DFT results

MnFeGa (space group P63/mmc) by r²SCAN => energy above the ground-state hull 27 meV atom⁻¹, cohesion energy 3.72 eV atom⁻¹, density of states at the Fermi level 0.45 per eV per atom, bare linear specific-heat coefficient γb 3.21 mJ/(mol K²), calculated density 7.57 g/cc
Sr₂Ni (space group C2/m, monoclinic) by r2SCAN+rVV10 => energy above the ground-state hull 34 meV atom⁻¹, cohesion energy 2.91 eV atom⁻¹, density of states at the Fermi level 0.57 per eV per atom, bare linear specific-heat coefficient γb 4.02 mJ/(mol K²), calculated density 3.54 g/cc
NaHgF₃ (space group P2₁3, cubic) by r²SCAN => constant-volume heat capacity (Cv, 50 K) 32.0 J/(mol K), constant-volume heat capacity (Cv, 100 K) 69.5 J/(mol K), constant-volume heat capacity (Cv, 200 K) 103.5 J/(mol K), constant-volume heat capacity (Cv, 298 K) 114.0 J/(mol K), constant-volume heat capacity (Cv, 600 K) 122.0 J/(mol K), constant-volume heat capacity (Cv, 1000 K) 123.5 J/(mol K)
InZr₅S₈ (space group C2/m, monoclinic) by r²SCAN => energy above the ground-state hull 59 meV atom⁻¹, cohesion energy 5.56 eV atom⁻¹, density of states at the Fermi level 0.54 per eV per atom, bare linear specific-heat coefficient γb 17.9 mJ/(mol K²), calculated density 4.44 g/cc
V₂CrS₄Se₂ (space group P3m1, trigonal) by PBEsol+DMFT => coefficient of the T-linear term in the electronic heat capacity 25.659 mJ/(mol K²)
Hf₃ZrO (space group Pm3̄m, cubic) by r²SCAN => energy above the ground-state hull 88 meV atom⁻¹, cohesion energy 6.64 eV atom⁻¹, density of states at the Fermi level 0.63 per eV per atom, bare linear specific-heat coefficient γb 7.35 mJ/(mol K²), calculated density 11.63 g/cc, formation enthalpy with spin-orbit coupling -1.112 eV atom⁻¹
Ca₂NiPd (space group Immm, orthorhombic) by PBEsol+DMFT => coefficient of the T-linear term in the electronic heat capacity 5.076 mJ/(mol K²)
SrLa₂Ta₂N₆ (space group I4/mmm, tetragonal) by r²SCAN => S_vib(50 K) 24 J/(mol K), S_vib(100 K) 81 J/(mol K), S_vib(200 K) 187 J/(mol K), S_vib(298 K) 270 J/(mol K), S_vib(600 K) 438 J/(mol K), S_vib(1000 K) 573 J/(mol K)
VAu (space group P4/mmm), -1.5% uniaxial strain along [001] by PBEsol+DMFT => coefficient of the T-linear term in the electronic heat capacity 14.770 mJ/(mol K²)
PdAuNiSn₂ (space group P3m1, trigonal), (101̄0) in-plane biaxial strain of -0.5% by PBEsol+DMFT => coefficient of the T-linear term in the electronic heat capacity 5.710 mJ/(mol K²)
Rh₄CuGa₅ (space group P4/mmm, tetragonal) by r²SCAN => energy above the ground-state hull 40 meV atom⁻¹, cohesion energy 4.56 eV atom⁻¹, density of states at the Fermi level 0.26 per eV per atom, bare linear specific-heat coefficient γb 6.1 mJ/(mol K²), calculated density 10.16 g/cc
CuMg₂GaS₄ (space group I4̄2m, tetragonal) by r²SCAN => S_vib(50 K) 20.8 J/(mol K), S_vib(100 K) 67.2 J/(mol K), S_vib(200 K) 154.4 J/(mol K), S_vib(298 K) 220.8 J/(mol K), S_vib(600 K) 351.2 J/(mol K), S_vib(1000 K) 451.2 J/(mol K)
YPd₅Au₂ (space group Pbam, orthorhombic) by r²SCAN => energy above the ground-state hull 7 meV atom⁻¹, cohesion energy 4.44 eV atom⁻¹, density of states at the Fermi level 0.28 per eV per atom, bare linear specific-heat coefficient γb 5.36 mJ/(mol K²), calculated density 12.62 g/cc, formation enthalpy with spin-orbit coupling -0.508 eV atom⁻¹
ordered Sn₀.₂Si₀.₈C (space group Imm2, orthorhombic) by PET-OMAD-S (machine-learned potential) => lowest optical phonon frequency at Γ (imaginary shown as negative) 144.1 cm^-1, orientation-averaged linear thermal expansion coefficient αL(300 K) 2.705 ×10⁻⁶ K⁻¹, Grüneisen parameter at 300 K 0.718, isobaric heat capacity at 300 K 29.82 J/(mol K), entropy S at T = 298.15 K 22.70 J/(mol K)
Cs₃NpO₄(OH)₂·3H₂O (space group C2/c, monoclinic) by r²SCAN => constant-volume heat capacity (Cv, 50 K) 111 J/(mol K), constant-volume heat capacity (Cv, 100 K) 189 J/(mol K), constant-volume heat capacity (Cv, 200 K) 275 J/(mol K), constant-volume heat capacity (Cv, 298 K) 326 J/(mol K), constant-volume heat capacity (Cv, 600 K) 403 J/(mol K), constant-volume heat capacity (Cv, 1000 K) 445 J/(mol K)
Ta₂Pd₉Au (space group P4/mmm, tetragonal) by r²SCAN => energy above the ground-state hull 1 meV atom⁻¹, cohesion energy 5.09 eV atom⁻¹, density of states at the Fermi level 0.20 per eV per atom, bare linear specific-heat coefficient γb 5.5 mJ/(mol K²), calculated density 13.67 g/cc, formation enthalpy with spin-orbit coupling -0.402 eV atom⁻¹
BaAgO₂ (space group P4/mmm, tetragonal) by r2SCAN, harmonic => ω_upper/ω_lower of the lowest phonon gap (r2SCAN, 1 if none) 1, zero-point energy (ZPE) calculated with r2SCAN 37.9 meV atom⁻¹, DFT (r2SCAN) vibrational entropy at T = 298 K 123.2 J/(mol K)
Au₂Cd (space group Immm, orthorhombic) by r²SCAN => lowest optical phonon frequency at Γ (imaginary shown as negative) 61.41 cm^-1, orientation-averaged linear thermal expansion coefficient αL(300 K) 24.11 ×10⁻⁶ K⁻¹, Grüneisen parameter at 300 K 3.782, isobaric heat capacity at 300 K 80.40 J/(mol K), entropy S at T = 298.15 K 154.29 J/(mol K)
Hf₃ZrC (space group Pm3̄m, cubic) by r²SCAN => lowest optical phonon frequency at Γ (imaginary shown as negative) 72.53 cm^-1, orientation-averaged linear thermal expansion coefficient αL(300 K) 5.409 ×10⁻⁶ K⁻¹, Grüneisen parameter at 300 K 1.135, isobaric heat capacity at 300 K 117.75 J/(mol K), entropy S at T = 298.15 K 180.30 J/(mol K)
MgTaIr₂ (space group I4/mmm, tetragonal) by r²SCAN => energy above the ground-state hull 0.0 meV atom⁻¹, cohesion energy 6.66 eV atom⁻¹, density of states at the Fermi level 0.22 per eV per atom, bare linear specific-heat coefficient γb 2.04 mJ/(mol K²), calculated density 15.91 g/cc, formation enthalpy with spin-orbit coupling -0.670 eV atom⁻¹
BaAg2F6 (space group P-31m) by r²SCAN => energy above the ground-state hull 109 meV atom⁻¹, cohesion energy 3.63 eV atom⁻¹, density of states at the Fermi level 0.17 per eV per atom, bare linear specific-heat coefficient γb 3.51 mJ/(mol K²), calculated density 4.84 g/cc
Zr₀.₇₉B₀.₁₃Si₀.₀₈ glass by r²SCAN (remark: a learned potential made the glass) => density of states at the Fermi level 0.89 per eV per atom, Sommerfeld constant from the bare density of states 2.5 ×10⁻⁴ k_B/K per atom
OsTeSe (space group P2₁3, cubic), element: Te by r2SCAN+rVV10, harmonic => ω_upper/ω_lower of the lowest phonon gap (r2SCAN, 1 if none) 1.1, zero-point energy (ZPE) calculated with r2SCAN 33.3 meV atom⁻¹, DFT (r2SCAN) vibrational entropy at T = 298 K 92.1 J/(mol K), Te phonon band center from r2SCAN 176 cm^-1, Te-sublattice mean force constant at the r2SCAN level 251 N/m, single-axis r.m.s. atomic displacement √⟨u²⟩ of Te at T = 0 K (r2SCAN meta-GGA) 0.0291 Å
TaMn₂Ga (space group P4/mmm, tetragonal) by PBEsol+DMFT => coefficient of the T-linear term in the electronic heat capacity 62.32 mJ/(mol K²)
RuBiO₃ (space group Pm3̄m, cubic) by PBEsol+DMFT => coefficient of the T-linear term in the electronic heat capacity 16.450 mJ/(mol K²)
VMoPt2 (space group Cmmm) by r²SCAN => energy above the ground-state hull 46 meV atom⁻¹, cohesion energy 5.88 eV atom⁻¹, density of states at the Fermi level 0.77 per eV per atom, bare linear specific-heat coefficient γb 7.32 mJ/(mol K²), calculated density 15.12 g/cc, formation enthalpy with spin-orbit coupling -0.463 eV atom⁻¹
Nb₂PtGa (space group P2₁/m, monoclinic) by r²SCAN => energy above the ground-state hull 80 meV atom⁻¹, cohesion energy 5.87 eV atom⁻¹, density of states at the Fermi level 0.59 per eV per atom, bare linear specific-heat coefficient γb 5.52 mJ/(mol K²), calculated density 11.49 g/cc, formation enthalpy with spin-orbit coupling -0.520 eV atom⁻¹
MnCrS4 (space group P-6m2), 1 + 1 superlattice by PBEsol+DMFT => coefficient of the T-linear term in the electronic heat capacity 16.368 mJ/(mol K²)
Cs₃SrAs₂O₆ (space group P3̄m1, trigonal) by r²SCAN => energy above the ground-state hull 82 meV atom⁻¹, cohesion energy 4.13 eV atom⁻¹, density of states at the Fermi level 0.40 per eV per atom, bare linear specific-heat coefficient γb 11.4 mJ/(mol K²), calculated density 4.52 g/cc
Hf2Rh5P (space group Pbam) by r²SCAN => energy above the ground-state hull 1 meV atom⁻¹, cohesion energy 6.36 eV atom⁻¹, density of states at the Fermi level 0.06 per eV per atom, bare linear specific-heat coefficient γb 1.20 mJ/(mol K²), calculated density 12.68 g/cc, formation enthalpy with spin-orbit coupling -0.948 eV atom⁻¹
Ti2TaC (space group P63/mmc), at 20 GPa by PBEsol+DMFT => coefficient of the T-linear term in the electronic heat capacity 8.944 mJ/(mol K²)
TiZrIn (space group I4mm) by PBEsol+DMFT => coefficient of the T-linear term in the electronic heat capacity 6.366 mJ/(mol K²)